We ran PET-OMat-S (machine-learned potential) on tetragonal CaYSb in P4/nmm, #129 and found that its conventional cell volume (6 atoms) is 182.6 Å³. We ran r2SCAN on orthorhombic Ru₃Pd₃Ge₂Si in Amm2, #38 and found that its cell volume is 260.0 Å³ and its number of formula units Z is 2. When orthorhombic LaMgB₈ in Pmmm, #47 is calculated with PBE, the conventional cell volume (10 atoms) is 103.4 Å³ and the volume per atom is 10.34 Å³. When tetragonal Rb₂ZrBr₅I in I4mm, #107 is calculated with PET-MAD-S 1.6 (machine-learned potential), the unit cell volume (Z = 2) is 652.8 Å³ and the volume per atom is 36.27 Å³.